DFT results

Crystal & Symmetry & Functional & Remark & Unit-cell volume [Å³] & Number of atoms in the cell & Volume per atom [Å³] \\
\hline
Pb3ZnSTeSe2 & Amm2 & LDA & doubtful: it relaxed to a cell whose proportions differ from the given one's by over 8% & 427.0 & 16 & 26.69 \\